First-principles data

Task: estimate the r²SCAN result for amorphous La44Ca30Ti26 (remark: a learned potential made the glass; the alloy has partly unmixed).
Answer: density 4.22 g/cm³

Task: estimate the rVV10 result for Br [P21/c].
Answer: density 4.230 g/cm³, mean distance to the nearest neighbour 2.450 Å, lattice constant a 4.122 Å, lattice constant b 4.152 Å, lattice constant c 8.220 Å and β of the conventional cell 116.9 °
In experiments on Br2 (orthorhombic, Cmce), the density is 4.05 g/cm³ (123 K).